Calculated properties

We ran HSE06+D3 on monoclinic Cs2MgGeTe2Se2 in C2 and found that its calculated band gap is 2.50 eV.